Calculated properties

Q: What does r²SCAN+rVV10 give for NiGe(001) with an YH2(110) overlayer?
A: The work of separation per unit area is 1.69 J m-2, the minimum atom–atom distance between film and substrate is 2.53 angstrom and the contact potential difference V_CPD is -2.84 eV.

Task: estimate the r²SCAN+rVV10 result for Pm-3m NiAl(110) on Fm-3m Au(110).
Answer: work of separation per unit area 3.11 J m-2, minimum atom–atom distance between film and substrate 2.60 angstrom and contact potential difference V_CPD -0.0981 eV

Task: estimate the r²SCAN+rVV10 result for PbZrO3(001) with a RbO(001) overlayer.
Answer: work of separation per unit area 0.21 J m-2, minimum atom–atom distance between film and substrate 3.13 angstrom and interface dipole barrier -0.56 eV

Q: What does r²SCAN+rVV10 give for CoPt(100) with an YAg(100) overlayer, lattice match 4?
A: The work of separation per unit area is 4.94 J m-2, the minimum atom–atom distance between film and substrate is 2.72 angstrom and the contact potential difference V_CPD is -1.43 eV.

Task: estimate the r²SCAN+rVV10 result for R-3m Ba3As2O8(0001) on Pm-3m BaZrO3(100).
Answer: work of separation per unit area 0.874 J m-2, minimum atom–atom distance between film and substrate 2.23 angstrom and interface dipole barrier -1.85 eV

Task: estimate the r²SCAN+rVV10 result for YCuS2(100) with a Mo2C(111) overlayer (remark: this method failed a lab check: work of separation).
Answer: work of separation per unit area 1.86 J m-2

Q: What does r²SCAN+rVV10 give for SnO2(100) with a NaInS2(10-14) overlayer?
A: The work of separation per unit area is 0.457 J m-2, the minimum atom–atom distance between film and substrate is 2.32 angstrom and the interface dipole barrier is -0.721 eV.

Task: estimate the r²SCAN+rVV10 result for Ba2BiSbO6(10-11) with an Au(111) overlayer (remark: this method failed a lab check: work of separation).
Answer: work of separation per unit area 0.704 J m-2

Task: estimate the r²SCAN+rVV10 result for Pnnm Pd2B(110) on P63/mmc Ru(0001).
Answer: work of separation per unit area 3.33 J m-2, minimum atom–atom distance between film and substrate 2.12 angstrom and contact potential difference V_CPD -0.767 eV

Q: What does r²SCAN+rVV10 give for AlInP2(100) [zincblende (110)] with a LiC(112) overlayer, lattice match 3?
A: The work of separation per unit area is 1.44 J m-2, the minimum atom–atom distance between film and substrate is 2.00 angstrom and the interface dipole barrier is -1.72 eV.

Task: estimate the r²SCAN+rVV10 result for P-3m1 MgCl2(0001) on Pna21 MgSiN2(100).
Answer: work of separation per unit area 0.428 J m-2, minimum atom–atom distance between film and substrate 1.98 angstrom and interface dipole barrier 0.869 eV

Task: estimate the r²SCAN+rVV10 result for Fd-3m TiW(100) [bcc (100)] on P21212 As2SO6(001) (remark: this method failed a lab check: work of separation).
Answer: work of separation per unit area 2.34 J m-2

Task: estimate the r²SCAN+rVV10 result for RbBr(100) with a SrPd5(10-10) overlayer (remark: this method failed a lab check: work of separation).
Answer: work of separation per unit area 0.58 J m-2

Task: estimate the r²SCAN+rVV10 result for rhombohedral InSe(0001) with a CuAlSe2(110) overlayer.
Answer: work of separation per unit area 0.18 J m-2, minimum atom–atom distance between film and substrate 3.51 angstrom and interface dipole barrier -0.04 eV

Q: What does r²SCAN+rVV10 give for Im-3m Cr(110) on Pnma Ru2Si(010)?
A: The work of separation per unit area is 4.99 J m-2, the minimum atom–atom distance between film and substrate is 2.46 angstrom and the contact potential difference V_CPD is -0.30 eV.

Q: What does r²SCAN+rVV10 give for ThNi2(10-10) with a NiAl(110) overlayer?
A: The work of separation per unit area is 3.93 J m-2, the minimum atom–atom distance between film and substrate is 2.35 angstrom and the contact potential difference V_CPD is 0.20 eV.

Q: What does r²SCAN+rVV10 give for VNi3(001) with a Ti5Si3(10-10) overlayer?
A: The work of separation per unit area is 5.10 J m-2, the minimum atom–atom distance between film and substrate is 2.31 angstrom and the contact potential difference V_CPD is 0.07 eV.

Q: What does r²SCAN+rVV10 give for ScAlN2(110) [wurtzite (10-10)] with a KMgF3(110) overlayer?
A: The work of separation per unit area is 1.15 J m-2, the minimum atom–atom distance between film and substrate is 1.79 angstrom and the interface dipole barrier is -0.439 eV.

Q: What does r²SCAN+rVV10 give for Pnma YScO3(001) on F-43m InSb(110)?
A: The work of separation per unit area is 0.64 J m-2, the minimum atom–atom distance between film and substrate is 2.19 angstrom and the interface dipole barrier is -0.84 eV.

Q: What does r²SCAN+rVV10 give for BeS(110) with a cubic ZnS(110) overlayer?
A: The work of separation per unit area is 0.168 J m-2, the minimum atom–atom distance between film and substrate is 2.23 angstrom and the interface dipole barrier is -0.304 eV.

Task: estimate the r²SCAN+rVV10 result for LaGa2(10-12) with a Li(110) overlayer, lattice match 4.
Answer: work of separation per unit area 1.85 J m-2, minimum atom–atom distance between film and substrate 2.60 angstrom and contact potential difference V_CPD -0.768 eV

Q: What does r²SCAN+rVV10 give for PbSe(110) with a RbIO3(11-20) overlayer?
A: The work of separation per unit area is 0.60 J m-2, the minimum atom–atom distance between film and substrate is 2.88 angstrom and the interface dipole barrier is -0.76 eV.

Q: What does r²SCAN+rVV10 give for YInO3(10-10) with a TiC(100) overlayer (remark: this method failed a lab check: work of separation)?
A: The work of separation per unit area is 1.09 J m-2.

Q: What does r²SCAN+rVV10 give for a TiAl(101) coating on baddeleyite-type HfO2(111) (remark: this method failed a lab check: a work of adhesion's change between two substrates)?
A: The interface separation energy is 1.63 J m-2, the effective work of adhesion min(W_sep, 2γ_metal) is 1.63 J m-2 and the wetting angle is 102 deg.